Simulation summary

Formula  Symmetry  System  Theory  Remark  Result
triclinic C$_{24}$H$_{30}$Co$_2$N$_4$O$_{16}$  P$\bar{1}$, triclinic  -  r2SCAN+rVV10  -  formation energy -0.55 eV/atom
cubic Rb$_2$AgNiF$_6$  Fm$\bar{3}$m, cubic  -  PBEsol+DMFT  -  largest lasting moment of a d shell in the paramagnet 1.775 μB; largest instantaneous moment of a d shell 1.870 μB
triclinic Ba$_2$Cr$_5$S$_{10}$  P$\bar{1}$, triclinic  -  r2SCAN  -  density 4.13 g/cm³
V4Zn2CN  P-3m1  -  r2SCAN  -  states at the Fermi level per eV per atom of its element (V 3d) 0.74; states at the Fermi level per eV per atom of its element (Zn 3d) 0.014; states at the Fermi level per eV per atom of its element (C 2p) 0.027; states at the Fermi level per eV per atom of its element (N 2p) 0.034
(100)-oriented tetragonal Sr$_2$ZnWO$_6$ surface  I4/m, tetragonal  thickness t = 8.3 Å  PBEsol  -  calculated band gap 2.31 eV
tetragonal ordered Ba$_{0.5}$Sr$_{0.5}$RhSi  P4mm, tetragonal  -  r2SCAN+rVV10  -  reflectance (450 nm) 30 %; reflectance (550 nm) 41 %; reflectance (633 nm) 43 %; reflectance (650 nm) 45 %
tetragonal La$_5$GaSe$_8$  I$\bar{4}$, tetragonal  -  r2SCAN with spin–orbit coupling  -  undoped carriers of each sign (900 K) 3.4e+16 per cm³
triclinic C$_{18}$H$_{32}$Cl$_2$N$_{12}$O$_4$Zn  P$\bar{1}$, triclinic  -  HSE06  -  calculated least direct gap 5.56 eV; calculated band gap with spin-orbit coupling 5.52 eV
junction between CaSnO$_3$ and SrHfO$_3$, pseudomorphic on NdScO$_3$(001)  -  -  a dielectric-dependent hybrid with spin–orbit coupling  -  hole barrier from the first layer into the second -0.267 eV; calculated first layer's gap 4.693 eV; calculated second layer's gap 6.321 eV
Cs2KCo3Se6  C2/m  -2.4% biaxial strain in the (100) plane  evGW0@r2SCAN  -  calculated smallest direct gap 1.639 eV
hexagonal Ta$_2$CB  P$\bar{6}$m2, hexagonal  -  PBEsol  -  resistivity times mean free path, ρλ (in the basal plane) 27.75 10⁻¹⁶ Ω m²; resistivity times mean free path, ρλ (along c) 10.16 10⁻¹⁶ Ω m²
monoclinic ordered La$_2$BiAs$_{0.5}$P$_{0.5}$  P2/m, monoclinic  -  HSE06  -  calculated band gap 0.00 eV
rhombohedral ordered Al$_{0.75}$Ga$_{0.25}$GeSe  R$\bar{3}$m, rhombohedral  -  r2SCAN+D3(BJ)  -  formation energy -0.54 eV/atom
rhombohedral BaFe$_3$NiP$_{12}$  R$\bar{3}$, rhombohedral  -  r2SCAN  -  volume 14.3 Å³/atom
triclinic LiBeBO$_3$  P$\bar{1}$, triclinic  temperature: 300 K  r2SCAN  -  frequency below which heat is carried in 100 nm grains (50%) 141 cm-1; frequency below which heat is carried in 100 nm grains (90%) 330 cm-1
a-La$_2$O$_3$  -  platinum at an interstitial site ($\mathrm{Pt_{i}}$), arithmetic mean over sites  HSE06  this method missed its lab check; a learned potential made the glass  vertical level above valence band (charge +1 to 0) 2.78 eV; vertical level below conduction band (charge +1 to 0) 1.98 eV; vertical level above valence band (charge 0 to +1) 0.58 eV; vertical level below conduction band (charge 0 to +1) 4.18 eV; vertical level above valence band (charge -1 to 0) 1.47 eV; vertical level below conduction band (charge -1 to 0) 3.30 eV
FeB  Cmcm  -  HSE12s  doubtful  lowest optical phonon at the zone centre (negative if imaginary) -202.2 cm⁻¹
monoclinic Pr$_3$AsS$_5$Cl$_2$  Cc, monoclinic  -  r2SCAN  -  vibrational free energy (50 K) 33 meV/atom; vibrational free energy (100 K) 29 meV/atom; vibrational free energy (200 K) 10 meV/atom; vibrational free energy (298 K) -20 meV/atom; vibrational free energy (600 K) -153 meV/atom; vibrational free energy (1000 K) -389 meV/atom
orthorhombic PN$_2$H  P2$_1$2$_1$2$_1$, orthorhombic  -  r2SCAN  signs depend on the cell's orientation  electrons' part of the Pockels coefficient (r41) 1.25 pm/V; electrons' part of the Pockels coefficient (r63) 1.17 pm/V; electrons' part of the Pockels coefficient (r52) 1.11 pm/V
junction between La$_x$Y$_{1-x}$LuO$_3$ (x = 0.5) and YLuO$_3$, pseudomorphic on LaInO$_3$(001)  -  -  a dielectric-dependent hybrid with spin–orbit coupling  -  calculated first layer's gap 6.419 eV; calculated second layer's gap 6.228 eV
monoclinic B$_8$O  Cm, monoclinic  electrons in the conduction band  HSE06 with spin–orbit coupling  -  Seebeck coefficient at 300 K (doping 1e+18 per cm³) -590 μV/K; Seebeck coefficient at 300 K (doping 1e+19 per cm³) -393 μV/K; Seebeck coefficient at 300 K (doping 1e+20 per cm³) -206 μV/K; Seebeck coefficient at 300 K (doping 1e+21 per cm³) -73 μV/K
Ba3La2Cr2Ti3O15  Cmmm  -  r2SCAN+U  -  hole mass (along a) 3.4 m_e; hole mass (along c) 7.7 m_e
monoclinic K$_2$CoI$_4$  P2$_1$/m, monoclinic  -  r2SCAN+U+rVV10  -  electron mass (along c) 6.6 m_e
trigonal ScInPbCl$_6$  P312, trigonal  -  r2SCAN  -  volume 31.7 Å³/atom